Ca4AsPO (I4mm), point defect Co_Ca, Wyckoff site 4b, x = 0, y = 0.5, z = 0.17 / r2SCAN with HSE06 band edges (remark: further charges may be stable) / full width at half maximum of the emission band at room temperature for electron capture at charge 0: 0.41 eV
Zr2CoGe2 (C2/m) / r2SCAN / average net Bader charge per Zr atom: 1.42 e / average net Bader charge per Co atom: -0.51 e / average net Bader charge per Ge atom: -1.16 e
TaNi7As2 (I4/mmm) / r2SCAN / CIE L*: 82 / CIE 1976 a* coordinate: 1 / CIE 1976 b* coordinate: 5 / chroma C*: 5
Ca2TiMoO6 (P21/c) / r2SCAN+U / principal EFG component V_zz at the Ca site: -2.00 ×10²¹ V/m² / calcium electric field gradient (EFG) asymmetry parameter: 0.23 / abs(C_Q) for Ca: 1.97 MHz / highest ν_NQR(Ca): 0.420 MHz / principal EFG component V_zz at the Ti site: -3.14 ×10²¹ V/m² / titanium electric field gradient (EFG) asymmetry parameter: 0.41